Cd3MnY10 (P63/mmc) was studied in GGA-PBE, where its total magnetic moment equals 0.00 μB per formula unit.
Within GGA-PBE, germanium(IV) oxide (I213) is found to have a total magnetic moment of 0.00 μB per formula unit.
Within r2SCAN+rVV10, AlAsO6Zn2 (P21/c) is found to have a total magnetic moment of 0.00 μB per formula unit.
hohmannite (Fe2O(SO4)2·8H2O) (P-1) was studied in r2SCAN+U+rVV10, where its total magnetic moment equals 0.00 μB per formula unit.